Calculated properties

Pb₂SnS₃ [Immm, no. 71] / TPSS / unit-cell volume (Z = 2): 311.7 Å³
MgAl [R-3m, no. 166] / PET-OMat-S (machine-learned potential) / unit-cell volume (hexagonal axes): 116.6 Å³ / number of atoms in the cell: 6